First-principles data

At the r2SCAN+SOC level, AuRb2Br [Cmcm, #63] shows a directionally averaged hole effective mass (harmonic mean) of 1.036 m₀.
At the GGA-PBEsol level, Mg2PbO4 [C2/m] (remark: doubtful) shows a directionally averaged hole effective mass (harmonic mean) of 2.228 m₀.
At the HSE level, SiO2 [I-42d, #122] (at 6 GPa) (remark: doubtful) shows a directionally averaged hole effective mass (harmonic mean) of 4.845 m₀.
According to r²SCAN, K3Rb3H4Cl2 [C2] (remark: doubtful) has a directionally averaged hole effective mass (harmonic mean) of 2.707 m₀.
At the r²SCAN level, NbLa3O7 [Pnma, #62] (+2.4% biaxial strain in the (100) plane) shows a directionally averaged hole effective mass (harmonic mean) of 2.852 m₀, a ΔE vs. the undeformed cell of 10.76 meV/atom and an average in-plane normal stress (+ tensile, − compressive) of 4.666 GPa.
According to r2SCAN+D3(BJ)-ATM, Cd5MgS2Te4 [P3m1, #156] has a directionally averaged hole effective mass (harmonic mean) of 0.322 m₀.